Compound & Symmetry & Theory & Result \\
\hline
TiHfC$_{2}$ & P4/mmm, tetragonal & MACE-MPA-0 (machine-learned potential) & conventional cell volume (4 atoms) 46.29 Å³ \\
SnAs2O6F2 & P-3m1 & HSE06+D3 & conventional cell volume 164.4 Å³; number of formula units Z 1 \\
BiCl & C2/m, monoclinic & r2SCAN & conventional cell volume (Z = 8) 531.8 Å³ \\
Ba2ScOsO6 & I4/mmm & r2SCAN & conventional cell volume 543.2 Å³; number of atoms in the cell 40 \\
Cs$_{2}$SnBr$_{2}$I$_{4}$ & I4/mmm, tetragonal & PBEsol & conventional cell volume 731.5 Å³; number of atoms in the cell 18 \\
CoNi$_{2}$Si$_{6}$ & Immm, orthorhombic & PBEsol & conventional cell volume (18 atoms) 228.8 Å³ \\
Bi$_{3}$InSe$_{6}$ & R3m, rhombohedral & rev-vdW-DF2 & conventional cell volume (hexagonal axes, 30 atoms) 843.9 Å³ \\
Ag$_{2}$S & P2$_{1}$2$_{1}$2$_{1}$, orthorhombic & PBEsol & conventional cell volume 208.4 Å³; number of formula units Z 4 \\
KBi$_{2}$CuS$_{4}$ & Cmc2$_{1}$, orthorhombic & r2SCANh & conventional cell volume 798.7 Å³; number of formula units Z 4 \\
CuIn & P4/mmm, tetragonal & BEEF-vdW & conventional cell volume 36.97 Å³; number of formula units Z 1 \\
WMo$_{2}$NbO$_{8}$ & P2/m, monoclinic & PET-MAD-S 1.6 (machine-learned potential) & conventional cell volume 134.1 Å³; number of atoms in the cell 12 \\
Y$_{3}$Pd$_{20}$Si$_{6}$ & Fm$\bar{3}$m, cubic & r2SCAN & conventional cell volume 1826 Å³; number of atoms in the cell 116; volume per atom 15.74 Å³ \\
LuTiO$_{3}$ perovskite & - & r2SCAN & conventional cell volume 224.2 Å³; number of atoms in the cell 20 \\
Cd$_{2}$WVN$_{4}$ & P$\bar{6}$m2, hexagonal & PET-OMat-S (machine-learned potential) & conventional cell volume 89.83 Å³; number of atoms in the cell 8 \\
MgGa & R$\bar{3}$m, rhombohedral & PBEsol & conventional cell volume (hexagonal axes, 6 atoms) 113.8 Å³ \\
Mg3CdSSeTe2 & Cm & HSE06 & conventional cell volume 469.2 Å³; number of formula units Z 2 \\
YInTe$_{3}$ & Cmc2$_{1}$, orthorhombic & r2SCAN+rVV10 & conventional cell volume 719.8 Å³; number of formula units Z 4; volume per atom 35.99 Å³ \\
Rb$_{2}$Sr$_{2}$AsSb & P4mm, tetragonal & r2SCAN & conventional cell volume (6 atoms) 257.6 Å³; volume per atom 42.93 Å³ \\
WMo$_{3}$Se$_{6}$Te$_{2}$ & Pm, monoclinic & optB88-vdW & conventional cell volume (12 atoms) 275.7 Å³ \\
La3IrO7 & Cmcm & r2SCAN & conventional cell volume (44 atoms) 638.4 Å³ \\
Ca2RuCoSn4 & Pm & MACE-MPA-0 (machine-learned potential) & conventional cell volume (Z = 1) 175.2 Å³ \\
Cd$_{2}$AlPO$_{2}$ & Cmc2$_{1}$, orthorhombic & MACE-MPA-0 (machine-learned potential) & conventional cell volume (24 atoms) 416.1 Å³ \\
Cu$_{2}$MgTiO$_{4}$ & C2/c, monoclinic & r2SCAN & conventional cell volume 361.3 Å³; number of formula units Z 4 \\
scheelite-type YVO$_{4}$ & I4$_{1}$/a, tetragonal & PBEsol & conventional cell volume (Z = 4) 279.2 Å³ \\
CaCO$_{3}$ & Imm2, orthorhombic & r2SCAN & conventional cell volume (Z = 2) 118.8 Å³ \\
In$_{3}$Ga$_{2}$Sb$_{3}$Te$_{3}$ & Pmm2, orthorhombic & PBEsol & conventional cell volume (Z = 1) 366.4 Å³; volume per atom 33.31 Å³ \\
FeBe3AlB & R3m & r2SCAN & conventional cell volume (hexagonal axes) 146.5 Å³; number of formula units Z 3 \\
TlMgInI$_{2}$Br$_{4}$ & C2, monoclinic & LDA & conventional cell volume (18 atoms) 589.6 Å³ \\
KLiPuSe$_{3}$ & Cmcm, orthorhombic & r2SCAN+rVV10 & conventional cell volume 638.4 Å³; number of atoms in the cell 24; volume per atom 26.60 Å³ \\
Pt$_{4}$GeSi$_{3}$ & Cmc2$_{1}$, orthorhombic & PBE & conventional cell volume 509.2 Å³; number of atoms in the cell 32; volume per atom 15.91 Å³ \\
α-Cu$_{2}$V$_{2}$O$_{7}$ & - & r2SCAN+U & conventional cell volume (88 atoms) 1124 Å³ \\
La$_{6}$AgAu$_{3}$ & Amm2, orthorhombic & r2SCAN+D3(BJ)-ATM & conventional cell volume 564.7 Å³; number of atoms in the cell 20 \\